Calculated properties

We ran GW (G0W0 from r²SCAN) on alpha-Hg2MoO4 [C2/c] and found that its QP weight at the VBM is 0.77 and its renormalisation factor Z at the conduction-band minimum is 0.78.

We ran GW (G0W0 from r²SCAN) on Cu2ZnSnS4 [P-42c] and found that its QP weight at the VBM is 0.68 and its renormalisation factor Z at the conduction-band minimum is 0.75.